Calculated properties

Within r2SCAN shifted to the HSE06 gap, tetragonal ZnSO4 (I-4) is found to have a refractive index extrapolated to infinite wavelength of 1.53, an ion-clamped dielectric constant of 2.36, an index of refraction at 589 nm of 1.55, a Δn (long-wavelength limit) of 0.009, a birefringence at a wavelength of 589 nm of 0.009 and an Abbe number (νd) of 74. When ZnSO4 (Pnma) is measured, the refractive index is 1.658 (298 K). trigonal CsBiHgCl6 (P312) was studied in r2SCAN+rVV10 shifted to the HSE06 gap, where its refractive index extrapolated to infinite wavelength equals 1.81, its ion-clamped dielectric constant equals 3.29, its index of refraction at 589 nm equals 1.86, its Δn (long-wavelength limit) equals 0.015, its birefringence at a wavelength of 589 nm equals 0.018 and its Abbe number (νd) equals 23. Within r2SCAN shifted to the HSE06 gap, La(OH)2I (P21/m) is found to have a refractive index extrapolated to infinite wavelength of 2.01, an ion-clamped dielectric constant of 4.02, an index of refraction at 589 nm of 2.06, a Δn (long-wavelength limit) of 0.065, a birefringence at a wavelength of 589 nm of 0.070 and an Abbe number (νd) of 27. Cu2MgSiSe4 (I-42m) was studied in r2SCAN shifted to the HSE06 gap, where its refractive index extrapolated to infinite wavelength equals 2.57, its ion-clamped dielectric constant equals 6.62, its index of refraction at 589 nm equals 2.86, its Δn (long-wavelength limit) equals 0.090, its birefringence at a wavelength of 589 nm equals 0.118 and its direct absorption onset at α = 1 μm⁻¹ equals 2.07 eV. Within r2SCAN shifted to the HSE06 gap, monoclinic TlNpWO6 (C2/m) is found to have a refractive index extrapolated to infinite wavelength of 2.16, an ion-clamped dielectric constant of 4.67, an index of refraction at 589 nm of 2.27, a Δn (long-wavelength limit) of 0.027, a birefringence at a wavelength of 589 nm of 0.046 and a direct absorption onset at α = 1 μm⁻¹ of 2.57 eV. KBaBi (P63/mmc) was studied in r2SCAN+rVV10 shifted to the HSE06 gap, where its refractive index extrapolated to infinite wavelength equals 3.08, its ion-clamped dielectric constant equals 9.46, its index of refraction at 589 nm equals 3.75, its Δn (long-wavelength limit) equals 0.112, its birefringence at a wavelength of 589 nm equals 0.033 and its direct absorption onset at α = 1 μm⁻¹ equals 1.14 eV. Within r2SCAN shifted to the HSE06 gap, trigonal ScPaGeO6 (P-31c) is found to have a refractive index extrapolated to infinite wavelength of 2.03, an ion-clamped dielectric constant of 4.12, an index of refraction at 589 nm of 2.07, a Δn (long-wavelength limit) of 0.022, a birefringence at a wavelength of 589 nm of 0.022 and an Abbe number (νd) of 37. triclinic C14H11EuN2O11 (P-1) was studied in r2SCAN+rVV10 shifted to the HSE06 gap, where its refractive index extrapolated to infinite wavelength equals 1.74, its ion-clamped dielectric constant equals 3.04, its index of refraction at 589 nm equals 1.79, its Δn (long-wavelength limit) equals 0.363, its birefringence at a wavelength of 589 nm equals 0.406 and its Abbe number (νd) equals 18. monoclinic Ca2LaAgTe4 (P2/m) was studied in r2SCAN+rVV10 shifted to the HSE06 gap, where its refractive index extrapolated to infinite wavelength equals 2.73, its ion-clamped dielectric constant equals 7.47, its index of refraction at 589 nm equals 3.12, its Δn (long-wavelength limit) equals 0.035, its birefringence at a wavelength of 589 nm equals 0.050 and its direct absorption onset at α = 1 μm⁻¹ equals 2.31 eV. rhombohedral CrF3 (R-3) was studied in r2SCAN+U+rVV10 shifted to the HSE06 gap, where its refractive index extrapolated to infinite wavelength equals 1.56, its ion-clamped dielectric constant equals 2.44, its index of refraction at 589 nm equals 1.58, its Δn (long-wavelength limit) equals 0.077, its birefringence at a wavelength of 589 nm equals 0.081 and its Abbe number (νd) equals 56. Measurements on CrF3 (R-3c) find a refractive index of 1.582 (at 589 nm, along c). Within r2SCAN shifted to the HSE06 gap, CuZrF6 (P-1) is found to have a refractive index extrapolated to infinite wavelength of 1.46, an ion-clamped dielectric constant of 2.14, an index of refraction at 589 nm of 1.47, a Δn (long-wavelength limit) of 0.027, a birefringence at a wavelength of 589 nm of 0.028 and an Abbe number (νd) of 82. Within r2SCAN+rVV10 shifted to the HSE06 gap, triclinic NaIBr3 (P-1) is found to have a refractive index extrapolated to infinite wavelength of 2.37, an ion-clamped dielectric constant of 5.60, an index of refraction at 589 nm of 2.73, a Δn (long-wavelength limit) of 1.012, a birefringence at a wavelength of 589 nm of 1.460 and a direct absorption onset at α = 1 μm⁻¹ of 2.73 eV.